At the r2SCAN+rVV10 with HSE06 band edges level, a tetragonal NbAs (001)/TiO2 (112) [I41/amd] stack (remark: this method failed a lab check: a barrier's change between two metals on one substrate) shows a Schottky barrier to the valence band of 3.41 eV.

According to r²SCAN, AgGe2SiP4 (No. 42) has an EFG tensor eigenvalue V_zz for Ag of 3.92 ×10²¹ V/m², an electric field gradient asymmetry η at the silver nucleus of 0.67, an EFG tensor eigenvalue V_zz for Ge of -1.40 ×10²¹ V/m², an electric field gradient asymmetry η at the germanium nucleus of 0.96, a size of the Ge NMR quadrupolar coupling C_Q of 6.62 MHz and a highest Ge NQR frequency of 1.02 MHz.